DFT results

## rhombohedral Ni2Pd2Zn3 in R-3m
PBEsol results
unit cell volume (hexagonal axes): 265.7 Å³
number of formula units Z: 3

## orthorhombic Lu6PS4 in Cmcm
r2SCAN results
unit cell volume (Z = 4): 888.5 Å³

## wurtzite aluminum antimonide
r2SCAN+rVV10 results
unit cell volume (4 atoms): 116.7 Å³

## tetragonal AgAl5 in P4/mmm
LDA results
unit cell volume (Z = 1): 95.16 Å³

## AlZrZn2 in Amm2
r2SCAN results
unit cell volume: 135.0 Å³
number of atoms in the cell: 8
volume per atom: 16.87 Å³

## orthorhombic Bi2CaIn2Sr7 in Fmm2
PBE results
unit cell volume (48 atoms): 1946 Å³

## trigonal Cl6CsMnSc in P312
revPBE0 results
unit cell volume (Z = 1): 309.0 Å³

## LaLu2Ga2 in I4/mmm
HSE06 results
unit cell volume (10 atoms): 266.0 Å³

## WNi3 in R-3m
MACE-MPA-0 (machine-learned potential) results
unit cell volume (hexagonal axes, Z = 3): 143.9 Å³
volume per atom: 11.99 Å³

## ReSSe in P-6m2
optB88-vdW results
unit cell volume: 118.1 Å³
number of formula units Z: 2
volume per atom: 19.68 Å³

## triclinic ordered Ir2Te0.75S2.25 in P1
PET-OMAD-S+D3(BJ) (machine-learned potential) results
unit cell volume: 336.6 Å³
number of atoms in the cell: 20

## orthorhombic ordered InP0.8As0.2 in Imm2
PBE results
unit cell volume: 540.9 Å³
number of atoms in the cell: 20

## Cu2SeS in P-4m2
r2SCAN results
unit cell volume (4 atoms): 74.36 Å³

## tetragonal Ge2Hf2NiPt in P-4m2
r2SCAN results
unit cell volume (Z = 1): 106.7 Å³
volume per atom: 17.78 Å³

## triclinic Sn2Te4V in P-1
PBEsol results
unit cell volume (7 atoms): 198.2 Å³

## monoclinic Cd6S5Se in Cm
r2SCAN results
unit cell volume (Z = 2): 622.4 Å³

## tetragonal MgPt2Sc3 in P4/mmm
PBEsol results
unit cell volume (6 atoms): 112.7 Å³
volume per atom: 18.78 Å³

## tetragonal AgCuNi8 in P4/m
r2SCAN results
unit cell volume: 112.7 Å³
number of formula units Z: 1

## tetragonal BaO6SrTaZr in P4/nmm
HSE06 results
unit cell volume: 277.4 Å³
number of atoms in the cell: 20

## Cd2Hg2ZnS5 in I-4m2
Stillinger-Weber (force field) results
unit cell volume: 476.4 Å³
number of formula units Z: 2

## cubic Ni2PdTe4 in Fd-3m
r2SCAN results
unit cell volume (Z = 8): 1287 Å³

## triclinic Bi2FeTe5Zn in P-1
r2SCAN+rVV10 results
unit cell volume: 586.6 Å³
number of atoms in the cell: 18

## orthorhombic ZnGeO3 (zinc metagermanate) in Amm2
vdW-DF-cx results
unit cell volume: 142.5 Å³
number of atoms in the cell: 10

## tetragonal CeO4SrV in I4mm
r2SCAN+U results
unit cell volume (14 atoms): 187.6 Å³
volume per atom: 13.40 Å³